- tetragonal Ca4ZnO5 (space group I4): DFT (r2SCAN) most intense Raman peak 399 1/cm, Raman peak area percent (strongest line) 32, absolute Raman scattering efficiency of the strongest line 33 ×10⁻⁹ per cm per sr, differential Raman cross section per unit volume summed over all lines 100 ×10⁻⁹ per cm per sr, average ion-clamped dielectric constant 3.77
- trigonal TlSrScBr6 (space group P-31c): r²SCAN+rVV10 shifted to the HSE06 gap direct optical absorption onset E_onset at 1 μm⁻¹ 4.05 eV, calculated excess of the optical onset over the energy gap 0.29 eV, direct optical absorption onset E_onset at 10 μm⁻¹ 4.28 eV, absorption coefficient at 589 nm from direct transitions 0.00 per μm, ideal solar conversion efficiency of a 0.5 micron thick PV cell without phonon-assisted absorption 0.0 %
- orthorhombic YCuS2 (space group P212121): DFT (r2SCAN) rigidity modulus 36.2 GPa, E 94.3 GPa, Poisson's ratio 0.30, crystal density 4.49 g/cm³, bulk modulus under hydrostatic loading 79.2 GPa, elastic anisotropy (universal index) 0.33
- RaIr2P2 (space group P3221): DFT (r2SCAN) crystal density 11.01 g/cm³, formation energy with respect to competing phases 73 meV per atom, atomization energy per atom 5.34 eV per atom
- Y2Ru2O7 pyrochlore, (001) plane strained biaxially by -2%: hybrid DFT (HSE06) (remark: doubtful: the run may have ended in a false, metastable or unconverged electronic or spin state) net magnetization 0.00 μ_B/atom
- orthorhombic LaFeRu (space group Imma): DFT (r2SCAN) plasma frequency ω_p 2.37 eV, root-mean-square Fermi velocity 2.51 ×10⁵ m/s, electrical resistivity times electron MFP 24.0 ×10⁻¹⁶ Ω m², min. plasma freq. 2.28 eV, Drude plasma energy (maximum over directions) 2.53 eV, resistivity–mean free path product along the best axis 22.2 ×10⁻¹⁶ Ω m²
- rhombohedral FeF3·9H2O (space group R3): r²SCAN+U+rVV10 shifted to the HSE06 gap direct optical absorption onset E_onset at 1 μm⁻¹ 5.11 eV, calculated excess of the optical onset over the energy gap 0.38 eV, direct optical absorption onset E_onset at 10 μm⁻¹ 5.11 eV, absorption coefficient at 589 nm from direct transitions 0.00 per μm, ideal solar conversion efficiency of a 0.5 micron thick PV cell without phonon-assisted absorption 0.0 %
- rhombohedral GaAlAsP (space group R3m), electrons as charge carriers: HSE06 + SOC Seebeck coefficient at 900 K and a carrier concentration of 1e+18 cm⁻³ -655 uV/K, Seebeck coefficient at 900 K and a carrier concentration of 1e+19 cm⁻³ -458 uV/K, Seebeck coefficient at 900 K and a carrier concentration of 1e+20 cm⁻³ -266 uV/K, Seebeck coefficient at 900 K and a carrier concentration of 1e+21 cm⁻³ -116 uV/K
- CuInGeSe4 (space group I-4), N on Se's site: r²SCAN+rVV10 with HSE06 band edges unpaired electron number in the q = 0 state 1, unpaired electron number in the q = -1 state 0.00
- Rb2H2P2O6·2H2O (space group P21/c): r²SCAN shifted to the HSE06 gap zero-frequency electronic refractive index 1.54, optical dielectric constant 2.38, RI at 589 nm 1.55, optical anisotropy Δn in the long-wavelength limit 0.028, birefringence (λ = 589 nm) 0.030, Abbe number 65
- monoclinic CsRb2LaF6 (space group C2/m): hybrid DFT (HSE06) calculated VBM–CBM gap 7.53 eV
- F-43m InAs(100) on Fd-3m ZnGa2O4(100), fit 2: r²SCAN+rVV10 with HSE06 band edges VBO (InAs − ZnGa2O4) 3.29 eV, CBO (InAs − ZnGa2O4) -0.842 eV